Formula	Symmetry	Theory	Mean Mn spin moment together with the spin it induces in its surroundings [μB]
Zn2Mn(PO4)2	P-1	r²SCAN+U	5